First-principles data

Task: estimate the r²SCAN result for trigonal SnV8Nb3 (space group P3m1).
Answer: interband part of Im ε(ω) at a photon energy of 3 eV 21 and interband part of Im ε(ω) at a photon energy of 5 eV 12

Task: estimate the r²SCAN result for tetragonal Pt2PdLa (space group P4/mmm).
Answer: interband part of Im ε(ω) at a photon energy of 3 eV 17 and interband part of Im ε(ω) at a photon energy of 5 eV 13

Task: estimate the r²SCAN result for monoclinic In2Au4La3 (space group C2/m).
Answer: interband part of Im ε(ω) at a photon energy of 3 eV 8.0 and interband part of Im ε(ω) at a photon energy of 5 eV 7.5

Task: estimate the r²SCAN result for Ca4Pd2Ag3 (space group P-3m1).
Answer: interband part of Im ε(ω) at a photon energy of 3 eV 4.8 and interband part of Im ε(ω) at a photon energy of 5 eV 4.1

Q: What does r²SCAN give for tetragonal Ga3Pt4PdLa2 (space group P-4m2)?
A: The interband part of Im ε(ω) at a photon energy of 0.5 eV is 89, the interband part of Im ε(ω) at a photon energy of 0.75 eV is 61, the interband part of Im ε(ω) at a photon energy of 1 eV is 37, the interband part of Im ε(ω) at a photon energy of 1.25 eV is 33, the interband part of Im ε(ω) at a photon energy of 1.5 eV is 21 and the interband part of Im ε(ω) at a photon energy of 2 eV is 16.

Q: What does r²SCAN give for tetragonal ZnAg3Sc4 (space group P4/mmm)?
A: The interband part of Im ε(ω) at a photon energy of 0.5 eV is 78, the interband part of Im ε(ω) at a photon energy of 0.75 eV is 24, the interband part of Im ε(ω) at a photon energy of 1 eV is 14, the interband part of Im ε(ω) at a photon energy of 1.25 eV is 12, the interband part of Im ε(ω) at a photon energy of 1.5 eV is 11 and the interband part of Im ε(ω) at a photon energy of 2 eV is 7.8.

Q: What does r²SCAN give for orthorhombic Rh20Ca7B14 (space group Fmmm)?
A: The interband part of Im ε(ω) at a photon energy of 0.5 eV is 50, the interband part of Im ε(ω) at a photon energy of 0.75 eV is 28, the interband part of Im ε(ω) at a photon energy of 1 eV is 32, the interband part of Im ε(ω) at a photon energy of 1.25 eV is 25, the interband part of Im ε(ω) at a photon energy of 1.5 eV is 20 and the interband part of Im ε(ω) at a photon energy of 2 eV is 17.

Q: What does r²SCAN give for Hf6Ru5Rh (space group Immm)?
A: The interband part of Im ε(ω) at a photon energy of 3 eV is 15 and the interband part of Im ε(ω) at a photon energy of 5 eV is 13.

Task: estimate the r2SCAN+rVV10 result for tetragonal Ta3Te2 (space group I4/mmm).
Answer: interband part of Im ε(ω) at a photon energy of 0.5 eV 21, interband part of Im ε(ω) at a photon energy of 0.75 eV 18, interband part of Im ε(ω) at a photon energy of 1 eV 18, interband part of Im ε(ω) at a photon energy of 1.25 eV 21, interband part of Im ε(ω) at a photon energy of 1.5 eV 20 and interband part of Im ε(ω) at a photon energy of 2 eV 16

Task: estimate the r²SCAN result for tetragonal ZnRh5Mo4 (space group P4/mmm).
Answer: interband part of Im ε(ω) at a photon energy of 3 eV 26 and interband part of Im ε(ω) at a photon energy of 5 eV 9.6

Q: What does r²SCAN give for Y4Ru2CuZn (space group R-3m)?
A: The interband part of Im ε(ω) at a photon energy of 0.5 eV is 44, the interband part of Im ε(ω) at a photon energy of 0.75 eV is 34, the interband part of Im ε(ω) at a photon energy of 1 eV is 27, the interband part of Im ε(ω) at a photon energy of 1.25 eV is 21, the interband part of Im ε(ω) at a photon energy of 1.5 eV is 16 and the interband part of Im ε(ω) at a photon energy of 2 eV is 14.

Q: What does r²SCAN give for tetragonal Al2Au9Ca (space group I41/amd)?
A: The interband part of Im ε(ω) at a photon energy of 3 eV is 5.0 and the interband part of Im ε(ω) at a photon energy of 5 eV is 5.1.

Q: What does r²SCAN give for cubic ZnAg2Zr (space group F-43m)?
A: The interband part of Im ε(ω) at a photon energy of 0.5 eV is 32, the interband part of Im ε(ω) at a photon energy of 0.75 eV is 38, the interband part of Im ε(ω) at a photon energy of 1 eV is 32, the interband part of Im ε(ω) at a photon energy of 1.25 eV is 25, the interband part of Im ε(ω) at a photon energy of 1.5 eV is 20 and the interband part of Im ε(ω) at a photon energy of 2 eV is 13.

Task: estimate the r²SCAN result for orthorhombic Sn2InRh2NiLa3 (space group Amm2).
Answer: interband part of Im ε(ω) at a photon energy of 3 eV 14 and interband part of Im ε(ω) at a photon energy of 5 eV 8.3

Task: estimate the r²SCAN result for tetragonal IrRh2Co (space group I4/mmm).
Answer: interband part of Im ε(ω) at a photon energy of 0.5 eV 192, interband part of Im ε(ω) at a photon energy of 0.75 eV 137, interband part of Im ε(ω) at a photon energy of 1 eV 110, interband part of Im ε(ω) at a photon energy of 1.25 eV 91, interband part of Im ε(ω) at a photon energy of 1.5 eV 65 and interband part of Im ε(ω) at a photon energy of 2 eV 39

Q: What does r²SCAN give for orthorhombic PtPd5Sc2 (space group Pbam)?
A: The interband part of Im ε(ω) at a photon energy of 0.5 eV is 19, the interband part of Im ε(ω) at a photon energy of 0.75 eV is 18, the interband part of Im ε(ω) at a photon energy of 1 eV is 8.3, the interband part of Im ε(ω) at a photon energy of 1.25 eV is 6.1, the interband part of Im ε(ω) at a photon energy of 1.5 eV is 13 and the interband part of Im ε(ω) at a photon energy of 2 eV is 27.